AgFe₂O₄ (P2/m, No. 10) by r2SCAN+U -> formation energy -1.14 eV/atom
Na₂Al₂Sb₂O₇ (P-3, No. 147) by PBE -> formation energy -2.09 eV/atom
CaCrS₄ (I4₁/amd, No. 141) by LDA (remark: doubtful: it includes the strain energy of another functional's geometry) -> formation energy -1.01 eV/atom
HfZr₂O₃ (P-62m, No. 189) by r2SCAN -> formation energy -2.88 eV/atom
Hf₂BCl₂ (P-3m1, No. 164) by HSE06+D3 -> formation energy -1.55 eV/atom
SrEuRu₄Ge₄ (P4/mmm, No. 123) by r2SCAN -> formation energy -0.57 eV/atom
Ti3Co5B2 (P4/mbm) by r2SCAN -> formation energy -0.48 eV/atom
CaInBr₃ (Cmcm, No. 63) by r2SCAN -> formation energy -1.70 eV/atom